r2SCAN+rVV10 gives ordered Sr0.25Ca0.75Se (R-3m) a crystal density of 4.04 g cm⁻³, a ΔE vs. competing phases of 9 meV per atom and an atomisation energy per atom of 4.76 eV atom⁻¹. DFT-r2SCAN predicts that BaRh3GeB (Cmcm) has a volume of 17.9 Å^3/atom. r2SCAN and HSE06 predicts that calcium gadolinium oxide (Ca3Gd4O9) (R3) has an elastic stiffness C15 of 4.0 GPa. r2SCAN + spin-orbit coupling predicts that hole transport in platinum tin selenide (PtSnSe4) (P2/m) (remark: The undoped crystal's own electrons and holes change the coefficient by 10 μV/K or more up to 10¹⁸ per cm³ at 600 K and up to 10¹⁹ at 900 K, and the second set's often at heavier doping and lower temperature too. Those values hang on the gap, and on giving electrons and holes the same relaxation time. r2SCAN usually makes a gap too narrow. HSE06 gives these bands a gap of 0.86 eV) has a Seebeck coefficient α for a doping density of 1e+18/cm³ at 600 K of 300 μV/K, a Seebeck coefficient α for a doping density of 1e+19/cm³ at 600 K of 340 μV/K, a Seebeck coefficient α for a doping density of 1e+20/cm³ at 600 K of 164 μV/K and a Seebeck coefficient α for a doping density of 1e+21/cm³ at 600 K of 56 μV/K. r2SCAN+rVV10 predicts that P4/nmm BiOBr(001) on P4/nmm NdSF(001), fit 2 has a W_sep of 0.217 J m-2, a closest atomic contact across the interface of 3.43 Å and an interface dipole (ID) of -0.0372 eV. DFT-r2SCAN predicts that hafnium tantalum nitride (HfTa2N) (P4/nmm) has an electronic DOS in a window of about ±0.2 eV centered on the Fermi energy of 0.624 states/eV per atom. DFT-r2SCAN predicts that hafnium nitride (HfN) (P63/mmc) (along: 0 0 1) has a theoretical tensile strength along c of 69.9 GPa and an elongation at peak tensile stress of 26 %. r2SCAN+rVV10 predicts that SrPtBi intermetallic (I41md) has a DOS at EF with SOC of 0.36 per eV per atom. DFT-HSE06 gives terbium rhodium silicide (TbRhSi3) (I4mm) a ratio of electrical conductivity to relaxation time at room temperature without doping of 450 ×10¹⁸ per Ω m s, a ratio of electrical conductivity to relaxation time at 600 K without doping of 450 ×10¹⁸ per Ω m s and a ratio of electrical conductivity to relaxation time at 900 K without doping of 450 ×10¹⁸ per Ω m s. DFT-r2SCAN predicts that SrPdAl intermetallic (P4/nmm) has an interband contribution to ε2 at 0.5 eV of 53, an interband contribution to ε2 at 0.75 eV of 42, an interband contribution to ε2 at 1 eV of 16, an interband contribution to ε2 at 1.25 eV of 12, an interband contribution to ε2 at 1.5 eV of 17 and an interband contribution to ε2 at 2 eV of 13. DFT-r2SCAN predicts that CaGa2 intermetallic (P63/mmc) has an a-axis resistivity at room temperature of 26 uOhm cm and an electrical resistivity along the c axis at room temperature of 55 uOhm cm. DFT-r2SCAN predicts that BaPo (Fm-3m) has a computed electronic band gap of 1.83 eV. DFT-r2SCAN gives Zr5C4O (R-3m) a crystal density of 6.67 g cm⁻³, a ΔE vs. competing phases of 49 meV per atom, an atomisation energy per atom of 7.57 eV atom⁻¹ and a DOS at EF of 0.30 per eV per atom. r2SCAN+U shifted to the HSE06 gap gives KNiAsO4·H2O (Pmn21) a refractive index along the a axis at 589 nm of 1.70, a refractive index nb at 589 nm of 1.71 and a RI at 589 nm (along c) of 1.74. DFT-r2SCAN gives iridium tantalum sulfide (Ir2Ta9S6) (P-62m) a computed electronic band gap of 0.00 eV. DFT-r2SCAN gives TiW (I4/mmm) an absorption cross section per particle volume (C_abs/V) for a small sphere immersed in water, 400 to 700 nm of 14 μm²/μm³ and an absorption cross section per particle volume (C_abs/V) for a small sphere immersed in water, 700 to 1350 nm of 4.6 μm²/μm³. DFT-r2SCAN predicts that Na2Pd2US4 (C2/m) has a modulus of the U atomic spin moment with SO coupling of 1.20 μB. DFT-r2SCAN predicts that potassium cadmium gold sulfide (K2CdAu4S4) (Ibam) (at a temperature of 300 K) has a phonon frequency below which 50% of the heat is carried of 19 cm⁻¹ and a phonon frequency below which 90% of the heat is carried of 75 cm⁻¹. DFT-r2SCAN gives largely disordered Zr3Ni on zirconia, interfacial oxygen 7 nm⁻² (remark: a learned potential made the glass; this method failed its lab check) a metal gate effective work function of 3.693 eV. DFT-r2SCAN gives Ba2Pt4Zn3Ga intermetallic (P-4m2) an average QTAIM charge of Ba of 1.31 e, an average QTAIM charge of Pt of -1.06 e, an average QTAIM charge of Zn of 0.38 e and an average QTAIM charge of Ga of 0.49 e. DFT-PBEsol gives La6IrO12 (R-3) (+2.4% uniaxial strain along [0001], other dimensions held) (remark: without LO-TO splitting) a highest optical phonon frequency at Γ of 638 cm⁻¹. r2SCAN+rVV10 gives tetragonal BaNb4O6(001) grown on cubic zinc selenide (100), fit 2 a closest atomic contact across the interface of 1.94 Å and an interface dipole (ID) of -1.89 eV. DFT-HSE06 gives P_Si–Si_N in beta-Si3N4 (remark: P_Si–Si_N(0) can rearrange into a lower defect; P_Si–Si_N(-1) can rearrange into a lower defect; P_Si–Si_N can rearrange into a lower defect) a (0/-1) level relative to the valence band maximum of 2.54 eV and a (0/-1) level's depth below the conduction band minimum of 3.23 eV. DFT-r2SCAN gives magnesium sulfide (MgS) (R3m) (remark: signs depend on the cell's orientation) a purely electronic Pockels coefficient r33 of -0.07 pm/V, a purely electronic Pockels coefficient r13 of 0.19 pm/V, a purely electronic Pockels coefficient r51 of 0.19 pm/V and a purely electronic Pockels coefficient r22 of -0.12 pm/V. DFT-r2SCAN predicts that strontium indium rhodium oxide (Sr2InRhO5) (Cmc21) has an energy above the convex hull of 114 meV per atom, an atomisation energy per atom of 4.94 eV atom⁻¹ and a crystal density of 6.27 g cm⁻³. DFT-r2SCAN predicts that CsAuNH3 (C2/c) has an elastic stiffness C11 of 23.1 GPa, an elastic stiffness C12 of 10.4 GPa, an elastic stiffness C13 of 10.9 GPa, an elastic stiffness C22 of 27.2 GPa, an elastic stiffness C23 of 8.6 GPa and an elastic stiffness C33 of 20.6 GPa. DFT-r2SCAN predicts that tantalum iron aluminum boride (Ta2Fe5AlB2) (P4/mbm) has an electronic density of states at the Fermi level N(EF) of 0.34 per eV per atom. r2SCAN+rVV10 shifted to the HSE06 gap predicts that GeSe (Imm2) has a refractive index extrapolated to infinite wavelength of 3.49, a high-frequency relative permittivity of 12.2, a refractive index at 589 nm of 4.26, a long-wavelength refractive-index anisotropy of 0.350, an optical anisotropy Δn (589 nm) of 0.555 and an energy at which direct absorption first reaches 1 per micrometre of 1.54 eV. In experiments on GeSe (Pnma), the refractive index is 4.25 (at 589 nm). r2SCAN + spin-orbit coupling predicts that Ba6TeSe3S2 (C2/m) has a Seebeck coefficient S of the undoped material at 900 K of -479 μV/K. PBEsol+SOC predicts that a (100) slab of MnAl intermetallic (Pmma) (d_slab = 8.5 Å) has a vacuum work function of 4.70 eV. DFT-r2SCAN predicts that Mg2Ru2SnGe (P4mm) has an interband contribution to ε2 at 0.5 eV of 13, an interband contribution to ε2 at 0.75 eV of 12, an interband contribution to ε2 at 1 eV of 17, an interband contribution to ε2 at 1.25 eV of 32, an interband contribution to ε2 at 1.5 eV of 30 and an interband contribution to ε2 at 2 eV of 18. DFT-HSE06 predicts that yttrium neptunium plutonium oxide (Y2NpPuO8) (Pmmm) has a computed Eg (direct) of 1.90 eV.